Calculated properties

bcc V was studied in r²SCAN, where its conventional cell volume (2 atoms) equals 26.60 Å³. Within BEEF-vdW, SbTe₂ (space group C2/m, #12) is found to have a cell volume V of 884.3 Å³, a number of atoms in the cell of 24 and a volume per atom of 36.84 Å³. Within r²SCAN, CaDyTiNbO₄N₂ (space group P2₁, #4) is found to have a volume of the unit cell of 237.4 Å³ and a number of atoms in the cell of 20. Within HSEsol, MAX-phase Zr₂GaC is found to have a unit-cell volume of 132.6 Å³, a number of formula units Z of 2 and a volume per atom of 16.57 Å³. Within PBE, CrMoO₆ (space group P4/mmm, #123) is found to have a cell volume (8 atoms) of 104.3 Å³ and a volume per atom of 13.04 Å³. SrSnS₂ (space group P2₁/c, #14) was studied in PBEsol, where its unit cell volume (Z = 4) equals 407.0 Å³ and its volume per atom equals 25.44 Å³. Mg₂Hg₃Zn₃S₈ (space group P3m1, #156) was studied in MACE-MPA-0 (machine-learned potential), where its unit-cell volume (16 atoms) equals 374.4 Å³. BaMgVN₃ (space group Cmcm, #63) was studied in r²SCAN, where its volume of the conventional unit cell equals 331.0 Å³ and its number of atoms in the cell equals 24. Within r²SCAN, HfTi₂N₃ (space group Immm, #71) is found to have a conventional cell volume (12 atoms) of 123.4 Å³. AgGa3AsPSe2 (space group P1) was studied in r²SCAN, where its cell volume (24 atoms) equals 555.4 Å³. Ta₂SiGe (space group Immm, #71) was studied in r²SCAN, where its unit cell volume equals 129.2 Å³ and its number of formula units Z equals 2. Within LDA, BeCdHgSe₃ (space group P3m1, #156) is found to have a unit-cell volume of 142.2 Å³ and a number of atoms in the cell of 6. Co₂Sc₃F₁₅ (space group Pmm2, #25) was studied in r2SCAN+U, where its unit-cell volume equals 318.8 Å³, its number of formula units Z equals 1 and its volume per atom equals 15.94 Å³. Within HSE06, LaAu₂ZnCd (space group F222, #22) is found to have a volume of the unit cell (Z = 4) of 449.6 Å³ and a volume per atom of 22.48 Å³. LaSbTe (space group P4/nmm, #129) was studied in PET-OMAD-S (machine-learned potential), where its cell volume equals 186.0 Å³ and its number of formula units Z equals 2. Ti2MnCu (space group P4/mmm) was studied in r²SCAN, where its unit cell volume equals 54.44 Å³ and its number of atoms in the cell equals 4.